Calculations on CsCl-type ScMg with PBEsol yield an electron-phonon resistivity at 300 K of 27 uOhm cm.
Calculations on B<sub>2</sub>NP (P-4m2, no. 115) with LDA (remark: without LO-TO splitting) yield a maximum zone-center phonon frequency (no LO-TO splitting) of 938 cm^-1.
With r2SCAN+rVV10, we obtain for SrBiO2I (I4mm) a ρ of 6.72 g/cm3 and a crystal binding energy relative to isolated atoms of 4.31 eV/atom.
Calculations on tantalum(III) nitride (TaN) (I4<sub>1</sub>md, no. 109) with PBEsol yield an elastic tensor component C<sub>13</sub> of 164.9 GPa, an elastic tensor component C<sub>33</sub> of 707.2 GPa, an elastic tensor component C<sub>44</sub> of 249.8 GPa, a VRH Poisson's ratio of 0.202, a polycrystalline longitudinal elastic wave velocity v<sub>l</sub> of 6.899 km s⁻¹ and a shear sound speed (polycrystalline) of 4.216 km s⁻¹.
With r2SCAN+rVV10, we obtain for HgMgBaP (P4/nmm, no. 129) a magnetic moment per atom of 0.0 Bohr magnetons per atom.
With PBE, we obtain for zinc-blende AlAs (F-43m) (-1% biaxial strain in the (111) plane) a hole eff. mass (directional harmonic avg.) of 0.242 m_e, an E<sub>strain</sub> of 2.297 meV atom⁻¹ and a mean in-plane normal stress in the tension-positive convention of -1.582 GPa.
Calculations on SCl<sub>2</sub>Br<sub>2</sub> (Pmmn, no. 59) with r2SCAN+rVV10 yield a volume per atom of 29 Å3/atom.
With r²SCAN, we obtain for GaRuU (P-62m, no. 189) a ρ of 12.36 g/cm3, a formation energy with respect to competing phases of -25 meV atom⁻¹, a crystal binding energy relative to isolated atoms of 5.32 eV/atom and a DOS at the Fermi level of 0.94 per eV per atom.
Calculations on CdAg<sub>2</sub>Y (Fm-3m, no. 225) with r²SCAN yield a near-Fermi-level density of states (DOS, window half-width ≈ 0.2 eV) of 0.620 states/eV per atom and a Fermi-surface average of v<sub>F</sub> of 5.559 10⁵ m/s.
With r2SCAN+rVV10, we obtain for ThZnTeO<sub>6</sub> (P312, no. 149) a volume per atom of 13 Å3/atom.
Calculations on Mg<sub>2</sub>SrAs<sub>2</sub> (P-3m1, no. 164) (temperature: 300, grain: 50) with Boltzmann equation in r2SCAN yield a κ<sub>l</sub>,avg (300 K, phonon BTE, r2SCAN) of 8.21 W/(m K), a smallest principal value of the lattice thermal conductivity tensor at 300 K from the Boltzmann transport equation with r²SCAN of 7.90 W/(m K), a max/min LTC anisotropy at 300 K (DFT-r2SCAN + BTE) of 1.06, a r2SCAN Boltzmann-equation mean phonon linewidth relative to frequency at 300 K of 0.9 %, a wave-like tunneling fraction of the lattice thermal conductivity at 300 K from the Boltzmann transport equation with r2SCAN of 1 % and a r2SCAN lattice thermal conductivity at 300 K for a grain size of 50 nm of 4.4 W/(m K).
With r²SCAN, we obtain for hexagonal Al<sub>4</sub>SiC<sub>4</sub> a ρ of 3.03 g/cm3, a formation energy with respect to competing phases of 149 meV atom⁻¹ and a crystal binding energy relative to isolated atoms of 5.59 eV/atom. In experiments on Al4SiC4 (P63mc), the density is 3.03 g/cm³ (hexagonal).